Calculated properties

PBE run on monoclinic ordered In0.5Ga0.5P0.5As0.5 (#6) finished: volume of the conventional unit cell = 300.2 Å³, number of atoms in the cell = 12